NbW₂Mo₄ (#12) was studied in r2SCAN meta-GGA, where its volume of the conventional unit cell equals 224.7 Å³ and its number of atoms in the cell equals 14.